Simulation summary

Q: What does rSCAN give for Li5PS (P4/mmm)?
A: The unit cell volume is 99.66 Å³, the number of formula units Z is 1 and the volume per atom is 14.24 Å³.

Task: estimate the rVV10 result for monoclinic La2 O4 Sr1 (C2/m, #12) (remark: doubtful: two programs disagree under rVV10).
Answer: unit cell volume (Z = 4) 520.4 Å³

Q: What does r2SCAN meta-GGA give for cubic Ag1 Cs1 (Fm$\bar{3}$m, #225)?
A: The cell volume V (Z = 4) is 438.8 Å³ and the volume per atom is 54.85 Å³.

Q: What does DFT (PBEsol) give for ZnHgSeTe (R3m)?
A: The volume of the conventional unit cell (hexagonal axes, 12 atoms) is 340.2 Å³ and the volume per atom is 28.35 Å³.

Task: estimate the SevenNet-l3i5 (machine-learned potential) result for trigonal Au7 Cu2 (P$\bar{3}$1m, #162).
Answer: volume of the conventional unit cell (9 atoms) 152.3 Å³

Task: estimate the r2SCAN meta-GGA result for orthorhombic Ca2 Se4 Sn1 (Cmmm, #65).
Answer: unit cell volume 403.3 Å³ and number of formula units Z 2

Task: estimate the r2SCAN meta-GGA result for cubic Hf1 In1 Mg1 Pd1 (F$\bar{4}$3m, #216).
Answer: unit cell volume (16 atoms) 304.0 Å³

Q: What does r2SCAN meta-GGA give for rhombohedral Cs2 F12 Li1 Rh3 (R$\bar{3}$m, #166)?
A: The conventional cell volume (hexagonal axes, 54 atoms) is 834.3 Å³ and the volume per atom is 15.45 Å³.